a film of Sc(0001) on tugarinovite-structured MoO2(010) was studied in r²SCAN+rVV10 (remark: this method failed its lab check), where its work of separation equals 3.93 J/m², its work of adhesion (at most twice the metal's surface energy) equals 3.00 J/m² and its contact angle equals 0 degrees.

Within r2SCAN, a carbon-for-nitrogen substitution (site 2 of 2) in Sc5ZrN6 (space group C2/m, #12) (1 in 18) is found to have a substitution energy of 2.76 eV.

CuMgInTe3 (space group Cm) was studied in r2SCAN (remark: signs depend on the cell's orientation), where its second-harmonic coefficient (d32) equals 89.7 pm/V, its second-harmonic coefficient (d11) equals 84.3 pm/V, its second-harmonic coefficient (d12) equals -76.0 pm/V, its second-harmonic coefficient (d13) equals -55.0 pm/V, its second-harmonic coefficient (d33) equals -25.8 pm/V and its second-harmonic coefficient (d31) equals 10.3 pm/V.

Within r2SCAN, Cr13Mn3 (space group Amm2, #38) is found to have a resistivity times mean free path along worst axis of 23.3 ×10⁻¹⁶ Ω m² and a spin polarisation of current of 26 %.

C10H8N2O4 (space group P21, #4) was studied in r²SCAN+rVV10 shifted to the HSE06 gap, where its refractive index at 589 nm (along b) equals 1.61, its refractive index at 589 nm (at 36° from a) equals 1.94 and its refractive index at 589 nm (at 54° from c) equals 1.97.

Within r²SCAN shifted to the HSE06 gap, LiSbTe3O12 (space group P2, #3) is found to have an onset of direct absorption at 1 per μm of 4.05 eV, a calculated onset above band gap of 0.58 eV, an onset of direct absorption at 10 per μm of 4.83 eV, a direct absorption at 589 nm of 0.00 per μm and an efficiency of an ideal solar cell 0.5 μm thick by direct absorption of 0.0 %.

Zr3Rh2 (space group P4/mmm, #123) was studied in r2SCAN, where its electrons outside the atoms per formula unit equals 0.07.

Within r2SCAN, ZrTa2B6 (space group P6/mmm, #191) is found to have a shear modulus of 221 GPa and a Young's modulus of 529 GPa.

MgIn2F8 (space group C2/m, #12) was studied in r2SCAN, where its energy above hull equals 22 meV/atom, its cohesive energy equals 4.29 eV/atom and its density equals 4.96 g/cm³.

TaW4 (space group R-3m) (+1% biaxial strain in the (11-20) plane) was studied in EAM (force field), where its lowest optical phonon at the zone centre (negative if imaginary) equals 134.8 cm⁻¹.

Within r²SCAN, for the best-conducting or the mean polarisation, TiPtZn2 (space group Fm-3m, #225) (remark: above a zero of ε1 at 0.71 eV that is too damped to count) is found to have an energy of the lowest plasmon for the best-conducting or the mean polarisation of 12.71 eV.

Within r²SCAN+rVV10, a ZnIn2SnSb4(001) slab (space group I-42m, #121) (terminated by a half layer of In over 2 Sb) is found to have a tensile surface stress averaged over directions of 0.5 N/m.

Within r²SCAN+U, a CrMoO4F(001) slab (space group P4/nmm, #129) (terminated by CrO4F over 2 Mo) is found to have an empty surface states below conduction bottom of 0.69 eV and a tensile surface stress averaged over directions of 1.1 N/m.

Measurements on FeB (Pnma) find a work function of 3.6 eV. Within r2SCAN, a B27 FeB(100) slab (terminated by Fe over B) is found to have a work function of 3.76 eV.

Within PET-OMAD-S (machine-learned potential), Hf3Si3N8 (space group R3, #146) (+4.5% biaxial strain in the (0001) plane, other dimensions held) is found to have an energy relative to the unstrained cell of 43.59 meV/atom and a mean in-plane stress, positive in tension of 12.25 GPa.

Within HSE06, Cu2CdSnTe3S (space group Cm, #8) is found to have a calculated band gap of 0.69 eV.